First-principles data

According to OFR2, Ta6C3N [R3] has a density of states within about 0.2 eV of the Fermi level of 0.458 states/eV per atom.
At the r²SCAN with spin–orbit coupling level, YMn₂BC [Cm, no. 8] shows a spin magnetisation of 0.20 T.
According to MACE-MPA-0+D3(BJ) (machine-learned potential), H$_{3}$PS$_{4}$ [No. 8] has a volume of 19.3 Å³ per atom.
According to HSE06 with spin-orbit coupling, cristobalite-type BPO$_{4}$ (geometry: r2SCAN) has a calculated least direct gap of 9.75 eV.
At the r²SCAN level, FrTlPb intermetallic [No. 8] shows an electrons per atom (filled shells, Tl 6s) of 1.7, a band centre from the Fermi level (filled shells, Tl 6s) of -5.90 eV, an electrons per atom (filled shells, Tl 6p) of 1.7, a band centre from the Fermi level (filled shells, Tl 6p) of -2.40 eV, an electrons per atom (filled shells, Pb 6s) of 1.7 and a band centre from the Fermi level (filled shells, Pb 6s) of -8.17 eV.
At the r²SCAN level, SmAgIn$_{2}$ intermetallic [No. 123] shows a density of 8.48 g/cm³, an energy above competing phases of 73 meV/atom and a states at Fermi level of 0.63 per eV per atom.
According to r²SCAN, the Ir/GaSb(001) metal-semiconductor junction has an interface energy of 0.625 J/m².
According to r²SCAN, Y$_{2}$CuSn$_{3}$ intermetallic [No. 69] has a permittivity at 633 nm (ε1) of -1.8 and a permittivity at 633 nm (ε2) of 27.
According to HSE06, a random solid solution of Cu$_{0.75}$Ag$_{2.25}$PSe$_{4}$ [No. 31] has a calculated band gap of 1.34 eV.
At the r²SCAN level, yttrium indium gallium oxide (Y$_{4}$InGaO) [No. 63] shows a plasmonic quality −ε1/ε2 at 633 nm of 0.12, a sunlight absorbed by an opaque piece of 48 %, a daylight through a 10 nm film of 37 %, a width of hyperbolic range of 0.00 eV and a mean interband ε2 from 800 to 2500 nm of 31.
According to derived from HSE06, and from the study of self-trapping (r²SCAN+rVV10, with the carrier's self-interaction removed), with any spin-orbit correction, NaAgP$_{6}$O$_{16}$ [No. 1] has a calculated band gap, with any spin-orbit shift, less the depth of the self-trapped hole's level of 2.74 eV.
At the r²SCAN level, calcium yttrium sulfide (Ca$_{4}$Y$_{3}$S$_{8}$) [No. 12] shows a colour CIELAB (L*) of 44, a colour CIELAB (a*) of -2, a colour CIELAB (b*) of -7 and a colour CIELAB (C*) of 7.